Computed values

Task: estimate the PBEsol result for AuO (C2/c) (remark: doubtful: it relaxed to a cell whose proportions differ from the given one's by over 8%).
Answer: unit cell volume 254.0 Å³, number of atoms in the cell 16 and volume per atom 15.88 Å³

Q: What does PBE give for WC-type VC?
A: The unit cell volume (Z = 1) is 18.73 Å³.

Q: What does LDA give for Heusler TiRu2Ga?
A: The cell volume (16 atoms) is 215.6 Å³ and the volume per atom is 13.48 Å³.

Q: What does r2SCAN give for Na4AgPu3S8 (R-3m)?
A: The unit cell volume (hexagonal axes, Z = 3) is 1094 Å³.

Task: estimate the PET-OMAD-S (machine-learned potential) result for Ta2Mo2CN (Pm).
Answer: volume of the conventional unit cell (Z = 1) 76.32 Å³

Task: estimate the HSE06 result for K2ZrF6 (I4/mmm).
Answer: unit cell volume (Z = 2) 431.5 Å³ and volume per atom 23.97 Å³

Q: What does r2SCAN+rVV10 give for CuNbO3(CO2) (P-3)?
A: The unit cell volume is 1054 Å³ and the number of atoms in the cell is 80.

Q: What does r2SCAN give for Sc6Ni16P7 (Fm-3m)?
A: The unit cell volume (116 atoms) is 1405 Å³.

Task: estimate the PBEsol result for BaTiSe3 (P3m1).
Answer: volume of the conventional unit cell 130.6 Å³, number of atoms in the cell 5 and volume per atom 26.12 Å³

Q: What does r2SCAN give for Pt6Cu5In (C2/m)?
A: The volume of the unit cell (24 atoms) is 341.8 Å³ and the volume per atom is 14.24 Å³.

Q: What does PBEsol give for Ru3Al2Si (Cmmm)?
A: The volume of the unit cell (12 atoms) is 153.7 Å³.

Task: estimate the PBEsol result for CsTiF4 (P4/mmm).
Answer: volume of the conventional unit cell (6 atoms) 103.6 Å³

Task: estimate the PBE result for InAuS3 (C2/c).
Answer: unit-cell volume (20 atoms) 461.0 Å³

Task: estimate the PBEsol result for In2Al2PAs3 (R3m).
Answer: cell volume V (hexagonal axes) 593.9 Å³ and number of formula units Z 3

Task: estimate the r2SCAN result for MnCoC (P21/c).
Answer: cell volume V 117.2 Å³ and number of formula units Z 4

Task: estimate the r2SCAN+rVV10 result for Tl2Ge2S3 (R-3m).
Answer: cell volume (hexagonal axes) 493.5 Å³, number of atoms in the cell 21 and volume per atom 23.50 Å³

Q: What does HSE06 give for Al4CSO3 (Cmc2_1)?
A: The unit-cell volume is 484.9 Å³ and the number of formula units Z is 4.

Task: estimate the r2SCAN result for PbZn6S7 (R3m).
Answer: cell volume V (hexagonal axes, Z = 3) 890.4 Å³ and volume per atom 21.20 Å³

Q: What does OFR2 give for Ti6Zn2AlIn3 (I4mm)?
A: The unit-cell volume is 405.9 Å³, the number of formula units Z is 2 and the volume per atom is 16.91 Å³.

Q: What does MACE-MPA-0 (machine-learned potential) give for BaZrPt (P4/nmm)?
A: The volume of the conventional unit cell (Z = 2) is 179.7 Å³ and the volume per atom is 29.95 Å³.

Task: estimate the BEEF-vdW result for Mg4Sc4ZnAg (Cmmm).
Answer: unit-cell volume 439.6 Å³ and number of formula units Z 2

Q: What does r2SCAN+U give for Ca2Mn2O5 (Ima2)?
A: The unit-cell volume is 439.9 Å³, the number of formula units Z is 4 and the volume per atom is 12.22 Å³.

Task: estimate the PET-OMat-S (machine-learned potential) result for ScTaMn4 (P-6m2).
Answer: cell volume 161.3 Å³ and number of formula units Z 2

Q: What does r2SCAN give for ZnO (R3m)?
A: The unit cell volume (hexagonal axes) is 212.4 Å³ and the number of atoms in the cell is 18.